First-principles data

Formula & Symmetry & Functional & Result \\
\hline
monoclinic Ta2FeMo2Ni & C2/m & EAM (force field) & volume of the unit cell (Z = 2) 182.1 Å³ \\
orthorhombic caesium lead bromide & - & SevenNet-0 (machine-learned potential) & volume of the unit cell 815.5 Å³; number of formula units Z 4; volume per atom 40.78 Å³ \\
monoclinic Ni9Rh2O13 & C2/m & DFT (r2SCAN) & volume of the unit cell (Z = 2) 472.8 Å³ \\
orthorhombic PbGe7 & Pmm2 & DFT-PBEsol & volume of the unit cell 198.8 Å³; number of formula units Z 1; volume per atom 24.85 Å³ \\